[derived from AMSET without the carriers' screening of phonons (r2SCAN's bands fitted to HSE06's, with spin-orbit coupling), and from the phonons' Boltzmann equation (r2SCAN+rVV10)] ZnSb2 in P21/c, temperature: 300: dimensionless figure of merit at 300 K, optimised over hole concentration, using the computed phonon thermal conductivity = 0.13